Simulation summary

orthorhombic BaCr₂O₄ [No. 59] by r²SCAN+U → thermal expansion coefficient along the a axis at 300 K 5.0 10⁻⁶/K, thermal expansion coefficient along the b axis at 300 K 8.2 10⁻⁶/K, linear thermal expansion coefficient along the c axis at 300 K 6.5 10⁻⁶/K
TiCuSi [Pnma] by r²SCAN → thermal expansion coefficient along the a axis at 300 K 9.8 10⁻⁶/K, thermal expansion coefficient along the b axis at 300 K 9.3 10⁻⁶/K, linear thermal expansion coefficient along the c axis at 300 K 10.4 10⁻⁶/K